First-principles data

a-Si56N44 (ρ = 2.608 g/cm³) | r²SCAN (remark: a learned potential made the glass) | static dielectric constant: 10.805
Ag3NbO4 in Pmn21 | r2SCAN shifted to the HSE06 gap | computed onset above band gap: 0.86 eV | onset of direct absorption at 10 per μm: 3.92 eV | direct absorption at 589 nm: 0.00 per μm | efficiency of an ideal solar cell 0.5 μm thick by direct absorption: 3.1 %
Sn2GeSi in I-42d, Pb-on-Sn substitution (Pb_Sn) | the study of a defect (r2SCAN, against HSE06's band edges) | defect's formation energy in mid-gap, under the growth that favours it: 0.50 eV
CsMg2P3O10 in Pbcn | r2SCAN shifted to the HSE06 gap | refractive index at long wavelengths: 1.54 | electronic permittivity: 2.36 | refractive index at 589 nm: 1.55 | birefringence at long wavelengths: 0.011 | birefringence at 589 nm: 0.012 | Abbe number: 81
Na3AgS2 in Ibam, electrons | HSE06 + SOC | highest power factor over relaxation time (300 K): 2.6 ×10¹⁰ W/(m K² s) | highest power factor over relaxation time (600 K): 7.1 ×10¹⁰ W/(m K² s) | highest power factor over relaxation time (900 K): 13 ×10¹⁰ W/(m K² s)
Sc2Mg2Pd3 in R-3m | r²SCAN | permittivity at 633 nm (ε1): -8.5 | permittivity at 633 nm (ε2): 12
PbOsF6 in R-3 | HSE (remark: doubtful: the run may have ended in a false, metastable or unconverged electronic or spin state) | lowest optical phonon at the zone centre (negative if imaginary): -632.6 cm⁻¹
YAg3S3 in R-3 | HSE | computed band gap: 2.25 eV
Ba2PdAmO6 in Fm-3m | r²SCAN | states at Fermi level with spin-orbit coupling: 0.27 per eV per atom
CsWH2F8 in P-1 | r2SCAN+U shifted to the HSE06 gap | computed onset above band gap: 3.99 eV | onset of direct absorption at 10 per μm: 6.36 eV | direct absorption at 589 nm: 0.00 per μm | efficiency of an ideal solar cell 0.5 μm thick by direct absorption: 0.2 %
Cs4As2O7 in C2 | r²SCAN | computed least direct gap: 4.39 eV
chalcopyrite GaAlAs2 in I-42d | r²SCAN | highest phonon frequency: 377 cm-1 | highest longitudinal phonon frequency at gamma: 377 cm-1 | mean phonon frequency: 211 cm-1 | Debye temperature of the mean phonon frequency: 405 K | widest phonon gap: 71 cm-1 | zero point energy: 39.2 meV/atom
Ba2GdSbO6 in Fm-3m | GAM | volume: 15.9 Å³/atom
NbFeGe in Amm2, neutral vacancy on the Nb sublattice (V_Nb), under Nb-rich growth conditions, 2a site at x = 0, y = 0, z = 0 | r²SCAN | formation energy: 2.02 eV
Y5Mg4Al in P4/mmm | r²SCAN (remark: metallic, and in good metals electrons carry most of the heat) | bulk over shear modulus: 1.59 | longitudinal sound speed: 4.98 km/s | transverse sound speed: 2.91 km/s | mean sound speed: 3.23 km/s | Debye temperature: 321 K | minimum lattice thermal conductivity: 0.67 W/(m K)
SrAg2SiSe2S2 in C2 | r²SCAN (remark: without LO-TO splitting) | highest zone-center phonon: 508 cm-1
Co3Ge2 in R-3m, Co–Ge antisite pair, charge: 0 | r²SCAN | energy to exchange two nearby atoms: 1.83 eV
Mg2P2Se6 in R-3, As-on-Se substitution (As_Se) | r2SCAN+rVV10 with HSE06 band edges | unpaired electrons (charge +1): 2 | unpaired electrons (charge 0): 1 | unpaired electrons (charge -1): 0.00
Sr3Mg2In9 in C2/m, Ge-on-In substitution (Ge_In) (8-fold site), site fraction 1/18 | SevenNet-0 (machine-learned potential) | substitution energy: 0.11 eV
Hf3Ti2S5Se5 in Cm, -3% biaxial strain in (010), no Poisson relaxation | HSE06+D3(BJ) | computed smallest direct gap: 0.560 eV
Zr2TiS3Se3, Sc substituting for Zr (next to 3 S and 3 Se) in a sheet, 1 in 6 | r²SCAN (remark: doubtful) | substitution energy: 0.23 eV
AgCu3Au3In in P3m1, SL with (m, n) = (2, 2) | GGA-PBEsol | volume: 15.5 Å³/atom
LuMg2La in Fm-3m | r²SCAN | density of states within about 0.2 eV of the Fermi level: 1.024 states/eV per atom | mean Fermi velocity: 3.269 10⁵ m/s
Na2Cu4S3 in C2/m | r2SCAN + SOC (remark: The undoped crystal's own electrons and holes change the coefficient by 10 μV/K or more up to 10¹⁹ per cm³ at 300 K, up to 10²⁰ at 600 K and up to 10²⁰ at 900 K, and the second set's often at heavier doping and lower temperature too. Those values hang on the gap, and on giving electrons and holes the same relaxation time. r2SCAN usually makes a gap too narrow. HSE06 gives these bands a gap of 0.78 eV) | undoped Seebeck coefficient (best conducting, 300 K): 262 μV/K | undoped Seebeck coefficient (best conducting, 600 K): 247 μV/K | undoped Seebeck coefficient (best conducting, 900 K): 224 μV/K | undoped Seebeck coefficient (second, 300 K): -267 μV/K | undoped Seebeck coefficient (second, 600 K): -226 μV/K | undoped Seebeck coefficient (second, 900 K): -216 μV/K